DFT results

Q: What does r2SCAN+rVV10 give for NH4TcO4 (space group I41/a)?
A: The nitrogen phonon band centre is 639 cm^-1, the hydrogen phonon band centre is 1724 cm^-1, the technetium phonon band centre is 288 cm^-1 and the oxygen phonon band centre is 431 cm^-1.

Task: estimate the r2SCAN+rVV10 result for Bi2O4Zn (space group C2/m, no. 12).
Answer: bismuth phonon band centre 107 cm^-1, zinc phonon band centre 156 cm^-1 and oxygen phonon band centre 371 cm^-1

Task: estimate the r2SCAN+rVV10 result for AsCdSbSn (space group I212121, no. 24).
Answer: average phonon frequency ⟨ω⟩ 127 cm^-1, ΘD from the first moment of the phonon DOS 243 K, maximum phonon gap width Δω_max 0 cm^-1, phonon zero-point energy EZP 23.5 meV/atom and heat capacity per unit mass at constant volume and 298 K 0.224 J g⁻¹ K⁻¹

Task: estimate the r2SCAN+U result for K2Mn(SeO3)2 (space group R-3m).
Answer: potassium phonon band centre 119 cm^-1, manganese phonon band centre 179 cm^-1, selenium phonon band centre 256 cm^-1 and oxygen phonon band centre 398 cm^-1